Simulation summary

When In₄Cu₄BiSb₃ in P4̄3m is calculated with GGA-PBEsol, the unit cell volume (12 atoms) is 264.5 Å³.
We ran r²SCAN+U on CaCo₆O₁₂ in C2/m and found that its unit-cell volume is 443.5 Å³ and its number of atoms in the cell is 38.
When PrCoGa₂ in Cmmm is calculated with r²SCAN, the unit-cell volume (16 atoms) is 310.1 Å³.
We ran r²SCAN on RbPt₂Se₃ in R3̄m and found that its conventional cell volume (hexagonal axes) is 977.8 Å³ and its number of atoms in the cell is 36.
We ran GGA-PBEsol on SrFe₂Se₆ in P3̄1m (remark: doubtful: the cell's symmetry or starting geometry may have kept it from a lower structure) and found that its cell volume is 202.8 Å³ and its number of formula units Z is 1.
When Ta28HgTe4Se4 in I4/mmm is calculated with r²SCAN+rVV10, the cell volume is 1456 Å³ and the number of formula units Z is 2.
We ran r²SCAN on BaAuSi in P6̄m2 and found that its unit cell volume is 81.63 Å³ and its number of formula units Z is 1.
When Sr₂PaN₂ in P3̄m1 is calculated with vdW-DF-cx, the unit cell volume is 108.2 Å³ and the number of atoms in the cell is 5.
When Rb2NaNF6 in Fm-3m is calculated with r²SCAN+D3(BJ), the cell volume V is 549.8 Å³ and the number of formula units Z is 4.
We ran PET-OMat-S (machine-learned potential) on ZnAlPS in Cm and found that its volume of the conventional unit cell is 164.2 Å³ and its number of atoms in the cell is 8.
We ran r²SCAN+rVV10 on CsCuTe₄ in P2₁2₁2₁ and found that its cell volume V (Z = 4) is 899.8 Å³.
We ran SCAN on Al₇O₉N in C2/m and found that its unit cell volume is 665.0 Å³ and its number of atoms in the cell is 68.
When K2NiF4-type rubidium tetrafluorozincate in I4/mmm is calculated with BLYP, the cell volume is 256.1 Å³ and the number of formula units Z is 2.
When Cu₃Al₂GaS₆ in C2/m is calculated with LDA+U, the cell volume V is 433.1 Å³ and the number of atoms in the cell is 24.
We ran HSE on W₂Ti₂Ge₃Si₅ in P4mm and found that its volume of the unit cell is 170.8 Å³, its number of formula units Z is 1 and its volume per atom is 14.23 Å³.
When Cs₂RbIrF₆ in I4/m is calculated with PET-OMat-S (machine-learned potential), the unit cell volume (20 atoms) is 421.3 Å³.
When BaV₆O₁₁ in P6₃/mmc is calculated with optB86b-vdW, the volume of the unit cell is 375.8 Å³ and the number of formula units Z is 2.
We ran TPSS on FeGe (iron germanide) in Pm3̄m and found that its cell volume is 23.59 Å³ and its number of atoms in the cell is 2.
We ran PBE0 on Ba₃Mg₂(CO₃)₄(C₂O₄) in P1̄ and found that its unit cell volume is 344.0 Å³, its number of formula units Z is 1 and its volume per atom is 12.74 Å³.
We ran SevenNet-l3i5 (machine-learned potential) on Mg3HgO4 in Cmmm and found that its volume of the unit cell is 180.0 Å³, its number of formula units Z is 2 and its volume per atom is 11.25 Å³.
When SbGa₂PAs₂ in Cm is calculated with r²SCAN, the conventional cell volume is 293.2 Å³, the number of atoms in the cell is 12 and the volume per atom is 24.43 Å³.
We ran r²SCAN on Ba₂VS₄ in Pnma and found that its unit cell volume (28 atoms) is 757.7 Å³.
When BaLaAgCl₆ in P6̄ is calculated with r²SCAN, the volume of the conventional unit cell (Z = 1) is 235.3 Å³.
When CdMnS2 in P3m1 is calculated with DFT-LDA (remark: not the ground state), the volume of the conventional unit cell is 89.26 Å³, the number of atoms in the cell is 4 and the volume per atom is 22.32 Å³.